## Mg₃V₂O₈ in R3̄m, rhombohedral
r2SCAN results
magnetic moment per atom: 0.0 μ_B/atom

## YAu₄Si₂ in Cmmm, orthorhombic, (131) face
r2SCAN results
E_surf: 1.0 J m-2